Simulation summary

1. K3Au4Zn5 (space group R3m): r2SCAN+rVV10 total magnetic moment per atom 0.00 Bohr magnetons per atom